We ran r2SCAN meta-GGA on orthorhombic TaNbIrPd (space group Pmmm) and found that its imaginary dielectric function ε<sub>2</sub> (interband only) at 3 eV is 17 and its imaginary dielectric function ε<sub>2</sub> (interband only) at 5 eV is 12.
When orthorhombic Rh<sub>5</sub>Ga<sub>2</sub>As (space group Pbam) is calculated with r2SCAN meta-GGA, the imaginary dielectric function ε<sub>2</sub> (interband only) at 0.5 eV is 60, the imaginary dielectric function ε<sub>2</sub> (interband only) at 0.75 eV is 43, the imaginary dielectric function ε<sub>2</sub> (interband only) at 1 eV is 36, the imaginary dielectric function ε<sub>2</sub> (interband only) at 1.25 eV is 35, the imaginary dielectric function ε<sub>2</sub> (interband only) at 1.5 eV is 30 and the imaginary dielectric function ε<sub>2</sub> (interband only) at 2 eV is 29.
We ran r2SCAN meta-GGA on monoclinic K<sub>3</sub>Tl<sub>2</sub>O<sub>4</sub> (space group C2/c) and found that its imaginary dielectric function ε<sub>2</sub> (interband only) at 0.5 eV is 0.28, its imaginary dielectric function ε<sub>2</sub> (interband only) at 0.75 eV is 0.24, its imaginary dielectric function ε<sub>2</sub> (interband only) at 1 eV is 0.48, its imaginary dielectric function ε<sub>2</sub> (interband only) at 1.25 eV is 0.47, its imaginary dielectric function ε<sub>2</sub> (interband only) at 1.5 eV is 0.30 and its imaginary dielectric function ε<sub>2</sub> (interband only) at 2 eV is 1.2.
When hexagonal SrLaPt<sub>8</sub>B<sub>2</sub> (space group P6/mmm) is calculated with r2SCAN meta-GGA, the imaginary dielectric function ε<sub>2</sub> (interband only) at 3 eV is 15 and the imaginary dielectric function ε<sub>2</sub> (interband only) at 5 eV is 6.6.